Computed values

According to r2SCAN with HSE06 band edges, a copper-on-zinc substitution in OZn [#186] (site 2b at 1/3 2/3 0.83, in the growth that favours it most) has a formation energy ΔE<sub>f</sub> with the Fermi level at the center of the bandgap of 0.82 eV.
At the hybrid DFT (HSE06) level, monoclinic Mn4CeCa3O12 [Pm] shows a calculated energy gap for one spin direction of 3.42 eV.
According to r2SCAN+U, PrMoO4 [C2/c] has an atomic volume of 13.5 Å3/atom.
At the optB88-vdW level, GaIn<sub>2</sub>N<sub>5</sub>Sc<sub>2</sub> [#166] shows an atomic volume of 11.8 Å3/atom.